Simulation summary

Crystal, Symmetry, Theory, Width of hyperbolic range [eV], Mean interband ε2 from 800 to 2500 nm
Ag4GeMg5, #123, DFT (r2SCAN), 0.00, 37
CaPd2SrZn2, #164, DFT (r2SCAN), 0.18, 18
AlAuCaIn, #36, DFT (r2SCAN), 0.00, 25
SrCu2ZnGa, Imm2, DFT (r2SCAN), 0.00, 40
AgAu5Sn6, #12, DFT (r2SCAN), 0.00, 52
Ga4LaPdRh2, #166, DFT (r2SCAN), 0.00, 34
Ga2Ge2Sc5, #64, DFT (r2SCAN), 0.00, 38
AgCoSe4, #10, DFT (r2SCAN), 0.00, 21